{"compound": "GaN (gallium nitride)", "system": "N-site O", "method": "HSE06", "spin magnetic moment in the +1 charge state [μB]": 0}